Calculated properties

Crystal	Space group	Theory	Result
CsLi₂SbBr₆	R-3	r2SCAN+D3(BJ)	volume of the conventional unit cell (hexagonal axes) 1066 Å³; number of formula units Z 3
Ag₃VO₄	P1	r2SCAN	cell volume V (Z = 2) 241.6 Å³
Mg3HgZn3S7	R3m	PBEsol	unit-cell volume (hexagonal axes) 901.7 Å³; number of atoms in the cell 42
CuAlS2	R3m	r2SCAN	conventional cell volume (hexagonal axes, 12 atoms) 198.5 Å³
AlB2-type NbB2	P6/mmm	PET-MAD-S 1.6 (machine-learned potential)	unit cell volume (3 atoms) 27.97 Å³
Cd₃ZnSTe₃	R3m	HSE06	unit cell volume (hexagonal axes) 747.4 Å³; number of formula units Z 3
Pd₅Au₆Sb	P4/mmm	r2SCAN	unit-cell volume (12 atoms) 199.4 Å³
Hg6SeTe5	P-3m1	PBEsol	unit-cell volume (12 atoms) 316.6 Å³
K₃ErI₆	Fm-3m	PET-OMat-S (machine-learned potential)	unit cell volume (40 atoms) 2045 Å³
TiO(C₂O₄)	Immm	r2SCAN+rVV10	conventional cell volume (16 atoms) 200.0 Å³
HfW₂C₃	P-3m1	PBEsol	unit cell volume 64.74 Å³; number of formula units Z 1
SiGe₇	Amm2	PET-MAD-S 1.6 (machine-learned potential)	volume of the unit cell 382.1 Å³; number of atoms in the cell 16